{"formula": "RhCo", "sg": "R-3m, #166", "xc": "MACE-MPA-0 (machine-learned potential)", "unit cell volume (hexagonal axes, Z = 3) [Å³]": 77.76}
{"formula": "gamma-MoC", "sg": "P-6m2, #187", "xc": "r2SCAN+rVV10", "unit-cell volume (2 atoms) [Å³]": 20.58}